DFT results

Compound  Space group  Functional  Result
Co6Ge2Si  Amm2  r2SCAN  formation energy relative to the convex hull 99 meV/atom; E_coh per atom 4.59 eV per atom; D(EF) 0.44 per eV per atom; bare Sommerfeld coefficient 9.36 mJ/(mol K²); mass density 8.55 g/cm³
AgBPt₂  Cmcm  r2SCAN  formation energy relative to the convex hull 0.0 meV/atom; E_coh per atom 5.32 eV per atom; D(EF) 0.22 per eV per atom; bare Sommerfeld coefficient 2.04 mJ/(mol K²); mass density 15.25 g/cm³; heat of formation with spin-orbit effects included -0.190 eV per atom